r2SCAN+U run on InVO(PO₄) (space group P1̄) finished: centroid of the In-projected phonon DOS = 132 1/cm, centroid of the V-projected phonon DOS = 304 1/cm, centroid of the P-projected phonon DOS = 641 1/cm, centroid of the O-projected phonon DOS = 504 1/cm
OFR2 run on Sc2CrC2 (space group C2/m), Lu substituting for Sc (4-fold site), 1 in 12 (remark: doubtful: it includes the strain energy of another functional's geometry) finished: substitution energy = 0.21 eV
r2SCAN+rVV10 run on C₁₇H₁₃ClCuN₂O₆ (space group P1̄) finished: depth of the other spin channel's band edge below the valence band maximum = 0.13 eV, opposite-spin conduction band edge above the CBM = 0.40 eV
EAM (force field) run on Al4W5 (space group I4/mmm) (remark: doubtful: it relaxed to a cell whose proportions differ from the given one's by over 8%) finished: bulk modulus B = 166 GPa